{"compound": "Ca2AgGa", "space_group": "Amm2", "method": "DFT (r2SCAN)", "bulk modulus B0 [GPa]": 38}
{"compound": "calcium magnesium nitride (CaMg2N2)", "space_group": "P-3m1, No. 164", "method": "DFT (r2SCAN)", "bulk modulus B0 [GPa]": 111}
{"compound": "Al4BaO7", "space_group": "P6_3/m, No. 176", "method": "hybrid DFT (HSE06)", "bulk modulus B0 [GPa]": 167}
{"compound": "Zn3Ag2Ba2", "space_group": "C2/m, No. 12", "method": "DFT (r2SCAN)", "bulk modulus B0 [GPa]": 37}
{"compound": "AgCuCrF6", "space_group": "C2/c", "method": "r²SCAN+U", "bulk modulus B0 [GPa]": 51}
{"compound": "RuCuBi2O6", "space_group": "R3", "method": "DFT (r2SCAN)", "remark": "not the ground state; doubtful: this method may have relaxed the cell to another structure than the given one", "bulk modulus B0 [GPa]": 102}
{"compound": "ZrBi2Sb", "space_group": "Cmc21", "method": "DFT (r2SCAN)", "bulk modulus B0 [GPa]": 69}
{"compound": "pentacalcium fluoride triphosphate (Ca5(PO4)3F)", "space_group": "P6_3/m, No. 176", "method": "PBEsol, Reuss's bound at 300 K, on the crystal relaxed again in that", "bulk modulus B0 [GPa]": 84, "observed": "bulk modulus 98 GPa (fluorapatite)"}
{"compound": "Y3AsO7", "space_group": "Cmcm, No. 63", "method": "DFT (r2SCAN)", "bulk modulus B0 [GPa]": 179}
{"compound": "Au3Sc2", "space_group": "I4/mmm, No. 139", "method": "DFT (r2SCAN)", "bulk modulus B0 [GPa]": 123}
{"compound": "Al2Ni4MnGe", "space_group": "R-3m, No. 166", "method": "DFT (r2SCAN)", "bulk modulus B0 [GPa]": 170}
{"compound": "LaZr2Cu", "space_group": "P4mm", "method": "DFT (r2SCAN)", "bulk modulus B0 [GPa]": 70}